First-principles data

DFT-r2SCAN predicts that CuPd2O5 (C2/c, No. 15) has a VB1–VB2 splitting in the spin channel of the VBM of 0.11 eV. DFT-r2SCAN predicts that AgAlCr4S8 (F-43m, No. 216) has a VB1–VB2 splitting in the spin channel of the VBM of 0.00 eV. DFT-r2SCAN gives Sr2AcReO6 (P-1, No. 2) a VB1–VB2 splitting in the spin channel of the VBM of 0.04 eV. r²SCAN+U predicts that MgMnTi2O6 (R3) has a VB1–VB2 splitting in the spin channel of the VBM of 0.04 eV. r²SCAN+rVV10 gives LiAgNpCl6 (P-31c, No. 163) a VB1–VB2 splitting in the spin channel of the VBM of 0.01 eV. r²SCAN+U gives La2CoSnO6 (P21/c) a VB1–VB2 splitting in the spin channel of the VBM of 0.01 eV. r²SCAN+U predicts that Ba2Co(BO3)2 (C2/m, No. 12) has a VB1–VB2 splitting in the spin channel of the VBM of 0.00 eV. r²SCAN+U+rVV10 gives KTlMnCl4 (P2_1/m, No. 11) a VB1–VB2 splitting in the spin channel of the VBM of 0.00 eV.